DFT results

DFT (r2SCAN) predicts that AgNi4O5 (space group C2/m) has a cell volume V of 193.0 Å³ and a number of atoms in the cell of 20.
DFT (r2SCAN) predicts that barium iron gold oxide (Ba₃FeAuO₄) (space group I4/mcm, tetragonal) has a cell volume V (Z = 4) of 716.8 Å³.
DFT-PBEsol gives indium tin oxide (InSnO₂) (space group C2/m, monoclinic) a cell volume V (Z = 2) of 126.0 Å³.
DFT-PBEsol gives VMoCo₈ intermetallic (space group P4/m, tetragonal) a cell volume V of 108.4 Å³, a number of formula units Z of 1 and a volume per atom of 10.84 Å³.